Q: What does DFT (PBEsol) give for high-temperature tetragonal niobium oxyphosphate?
A: The unit cell volume (Z = 2) is 169.4 Å³ and the volume per atom is 12.10 Å³.